First-principles data

Calculations on conduction-band electrons in triclinic Ag2S2O7 (P-1, no. 2) with HSE06 + spin-orbit coupling yield a Seebeck coefficient α for a doping density of 1e+18/cm³ at 300 K of -406 μV/K, a Seebeck coefficient α for a doping density of 1e+19/cm³ at 300 K of -215 μV/K and a Seebeck coefficient α for a doping density of 1e+20/cm³ at 300 K of -70 μV/K.
Calculations on conduction-band electrons in trigonal YOF with HSE06 + spin-orbit coupling yield a Seebeck coefficient α for a doping density of 1e+18/cm³ at 300 K of -661 μV/K, a Seebeck coefficient α for a doping density of 1e+19/cm³ at 300 K of -462 μV/K, a Seebeck coefficient α for a doping density of 1e+20/cm³ at 300 K of -264 μV/K and a Seebeck coefficient α for a doping density of 1e+21/cm³ at 300 K of -78 μV/K.